Simulation summary

Task: estimate the DFT-PBEsol result for monoclinic BiSbSTe2 (Cm, No. 8).
Answer: unit cell volume (Z = 4) 598.4 Å³ and volume per atom 29.92 Å³